DFT results

Task: estimate the r2SCAN+rVV10 result for IrLa2Te (R-3m).
Answer: E_hull 21 meV atom⁻¹, cohesive energy 5.93 eV/atom, electronic DOS g(EF) 0.62 per eV per atom, Sommerfeld parameter γ from the bare DOS at EF 5.84 mJ/(mol K²), density 8.30 g/cc and formation energy per atom including spin-orbit coupling -1.258 eV/atom

Task: estimate the r2SCAN result for Fe2Pt3 (Fdd2).
Answer: E_hull 86 meV atom⁻¹, cohesive energy 5.51 eV/atom, electronic DOS g(EF) 0.65 per eV per atom, Sommerfeld parameter γ from the bare DOS at EF 7.65 mJ/(mol K²), density 16 g/cc and formation energy per atom including spin-orbit coupling -0.220 eV/atom

Q: What does r2SCAN give for Sr3Cu4As4 (P-3m1)?
A: The E_hull is 46 meV atom⁻¹, the cohesive energy is 3.70 eV/atom, the electronic DOS g(EF) is 0.42 per eV per atom, the Sommerfeld parameter γ from the bare DOS at EF is 10.8 mJ/(mol K²) and the density is 5.72 g/cc.

Q: What does r2SCAN give for CdCuPr (P-62m)?
A: The E_hull is 17 meV atom⁻¹, the electronic DOS g(EF) is 0.87 per eV per atom, the Sommerfeld parameter γ from the bare DOS at EF is 6.15 mJ/(mol K²) and the density is 7.77 g/cc.

Task: estimate the r2SCAN result for Ca3Ga3Pd (C2/m).
Answer: E_hull 31 meV atom⁻¹, cohesive energy 3.32 eV/atom, electronic DOS g(EF) 0.54 per eV per atom, Sommerfeld parameter γ from the bare DOS at EF 8.82 mJ/(mol K²) and density 4.36 g/cc

Q: What does r2SCAN give for Ti11Rh4Pd9 (Cmmm)?
A: The E_hull is 42 meV atom⁻¹, the cohesive energy is 5.22 eV/atom, the electronic DOS g(EF) is 0.63 per eV per atom, the Sommerfeld parameter γ from the bare DOS at EF is 35.8 mJ/(mol K²) and the density is 8.52 g/cc.

Q: What does r2SCAN give for BaSrLa2 (P4mm)?
A: The E_hull is 81 meV atom⁻¹, the cohesive energy is 2.85 eV/atom, the electronic DOS g(EF) is 0.94 per eV per atom, the Sommerfeld parameter γ from the bare DOS at EF is 8.92 mJ/(mol K²) and the density is 4.35 g/cc.

Task: estimate the r2SCAN+rVV10 result for LaTe2 (Pma2).
Answer: E_hull 0.0 meV atom⁻¹, cohesive energy 4.72 eV/atom, electronic DOS g(EF) 0.09 per eV per atom, Sommerfeld parameter γ from the bare DOS at EF 0.66 mJ/(mol K²), density 6.81 g/cc and formation energy per atom including spin-orbit coupling -1.637 eV/atom
In experiments on LaTe2 (Fe2As structure, P4/nmm), the density is 6.82 g/cm³.

Task: estimate the r2SCAN result for AlC2Ta2Zr (P6_3/mmc).
Answer: E_hull 6 meV atom⁻¹, cohesive energy 7.48 eV/atom, electronic DOS g(EF) 0.24 per eV per atom, Sommerfeld parameter γ from the bare DOS at EF 3.30 mJ/(mol K²), density 10.02 g/cc and formation energy per atom including spin-orbit coupling -0.745 eV/atom

Q: What does r2SCAN+rVV10 give for RuTe3Y4 (Cmmm)?
A: The E_hull is 75 meV atom⁻¹, the cohesive energy is 5.18 eV/atom, the electronic DOS g(EF) is 0.62 per eV per atom, the Sommerfeld parameter γ from the bare DOS at EF is 11.60 mJ/(mol K²), the density is 6.18 g/cc and the formation energy per atom including spin-orbit coupling is -1.221 eV/atom.

Task: estimate the r2SCAN result for Co6FeGa5 (Cmmm).
Answer: E_hull 20 meV atom⁻¹, cohesive energy 4.12 eV/atom, electronic DOS g(EF) 0.31 per eV per atom, Sommerfeld parameter γ from the bare DOS at EF 8.9 mJ/(mol K²) and density 9.01 g/cc

Q: What does r2SCAN+rVV10 give for 3R-CNb2S2?
A: The E_hull is 36 meV atom⁻¹, the cohesive energy is 6.53 eV/atom, the electronic DOS g(EF) is 0.31 per eV per atom, the Sommerfeld parameter γ from the bare DOS at EF is 3.65 mJ/(mol K²) and the density is 5.44 g/cc.